formula & symmetry & functional & remark & result \\
\hline
LaTaRh$_2$Sb$_2$ & Pmn2$_1$ & r2SCAN & - & volume of the unit cell (12 atoms) 271.7 Å³; volume per atom 22.64 Å³ \\
Ni$_2$FeCo & I$\bar{4}$m2 & r2SCAN & - & volume of the unit cell 87.19 Å³; number of atoms in the cell 8 \\
Pb4SnSeTe4 & Imm2 & PBE & - & volume of the unit cell (Z = 2) 678.9 Å³ \\
NbAl$_2$ & Cmmm & PBEsol & - & volume of the unit cell 191.1 Å³; number of atoms in the cell 12 \\
YAg2B2C & I4/mmm & PBEsol & - & volume of the unit cell 160.1 Å³; number of atoms in the cell 12; volume per atom 13.34 Å³ \\
CoAuGeSi & Pmn2$_1$ & MACE-MPA-0 (machine-learned potential) & - & volume of the unit cell (Z = 2) 120.3 Å³ \\
Ag$_3$BiTe$_3$ & R$\bar{3}$ & r2SCAN & - & volume of the unit cell (hexagonal axes, 42 atoms) 1209 Å³ \\
ordered Ba$_{0.5}$Sr$_{0.5}$TiO$_3$ & Cm & PBEsol+U & doubtful & volume of the unit cell (20 atoms) 248.2 Å³; volume per atom 12.41 Å³ \\
NbMoCo$_3$Al$_3$ & Pmm2 & r2SCAN & - & volume of the unit cell (8 atoms) 109.4 Å³; volume per atom 13.68 Å³ \\
cubic barium zirconate & Pm$\bar{3}$m & PBEsol & - & volume of the unit cell 73.07 Å³; number of formula units Z 1 \\
ZnCoFe$_4$O$_8$ & F$\bar{4}$3m & r²SCAN+U & - & volume of the unit cell (Z = 4) 604.2 Å³; volume per atom 10.79 Å³ \\
CaCuIn6 & P4/mmm & r2SCAN & - & volume of the unit cell 200.9 Å³; number of atoms in the cell 8; volume per atom 25.11 Å³ \\
Hf$_2$Zr$_2$Al$_3$ & P6/mmm & r2SCAN & - & volume of the unit cell (Z = 1) 135.4 Å³ \\
Ta$_6$NbSb & Pm$\bar{3}$ & r2SCAN & - & volume of the unit cell (8 atoms) 147.6 Å³; volume per atom 18.45 Å³ \\
HfNi6Sb & Fm-3m & r2SCAN & - & volume of the unit cell 401.3 Å³; number of formula units Z 4 \\
Ag$_6$AsPS$_6$ & R3 & MACE-MPA-0 (machine-learned potential) & doubtful: it relaxed to a cell whose proportions differ from the given one's by over 8% & volume of the unit cell (hexagonal axes) 936.8 Å³; number of formula units Z 3; volume per atom 22.30 Å³ \\
Co6HfTaTiSi6 & Fmm2 & r2SCAN & - & volume of the unit cell 761.1 Å³; number of atoms in the cell 60; volume per atom 12.69 Å³ \\
MgPb$_3$Se$_3$Te & R3m & LDA & - & volume of the unit cell (hexagonal axes) 702.8 Å³; number of atoms in the cell 24; volume per atom 29.28 Å³ \\
Y2LuHf3Ir6 & Immm & rVV10+SOC & - & volume of the unit cell 455.9 Å³; number of atoms in the cell 24; volume per atom 19.00 Å³ \\
MgCdSe$_2$ & P6$_3$mc & PET-MAD-S 1.6 (machine-learned potential) & - & volume of the unit cell 220.4 Å³; number of formula units Z 2 \\
YPd2AgGa2 & P-3m1 & r2SCAN & - & volume of the unit cell (Z = 1) 107.4 Å³; volume per atom 17.90 Å³ \\
ZnRe$_2$N$_4$ & P6$_3$/mmc & r2SCAN & - & volume of the unit cell 314.2 Å³; number of atoms in the cell 28 \\
MnRu3Sn8 & P422 & PBEsol & - & volume of the unit cell (Z = 1) 231.7 Å³ \\
pyrite-type HAlO$_2$ & - & SCAN & - & volume of the unit cell (Z = 4) 106.7 Å³ \\
WTa$_2$S$_5$Te & P3m1 & r²SCAN+rVV10 & - & volume of the unit cell 180.5 Å³; number of formula units Z 1; volume per atom 20.05 Å³ \\
Tl2CdGeTe4 & I-42m & PBE & - & volume of the unit cell 535.8 Å³; number of atoms in the cell 16 \\
Ge$_2$SiC & P$\bar{4}$m2 & PBEsol & - & volume of the unit cell 65.62 Å³; number of formula units Z 1 \\
PtOS & P4/nmm & WC & - & volume of the unit cell 75.32 Å³; number of formula units Z 2 \\
L10 TiIr & - & mBEEF & - & volume of the unit cell (Z = 1) 29.03 Å³ \\
BVO$_4$ & Cmmm & PET-OMat-S (machine-learned potential) & doubtful: it relaxed to a cell whose proportions differ from the given one's by over 8% & volume of the unit cell (12 atoms) 109.4 Å³ \\
lanthanum tritelluride & Cmcm & optB86b-vdW & - & volume of the unit cell (Z = 4) 512.5 Å³; volume per atom 32.03 Å³ \\
NiCoSnO$_5$ & Cc & r²SCAN+U+rVV10 & - & volume of the unit cell (32 atoms) 316.8 Å³ \\